{"compound": "trigonal Au1 Co2 In2", "space_group": "P3m1, #156", "method": "PET-OMat-S (machine-learned potential)", "unit cell volume (5 atoms) [Å³]": 86.66}
{"compound": "orthorhombic Cu1 Ir1", "space_group": "Cmmm, #65", "method": "r2SCAN", "unit cell volume [Å³]": 53.69, "number of formula units Z": 2, "volume per atom [Å³]": 13.42}
{"compound": "rhombohedral C1 O3 Sb1", "space_group": "R3̄m, #166", "method": "HSE06+D3", "unit cell volume (hexagonal axes) [Å³]": 395.3, "number of atoms in the cell": 30, "volume per atom [Å³]": 13.18}
{"compound": "monoclinic Al2 Ga1 In1 Sb4", "space_group": "Pm, #6", "method": "PET-OMAD-S (machine-learned potential)", "unit cell volume [Å³]": 242.0, "number of formula units Z": 1}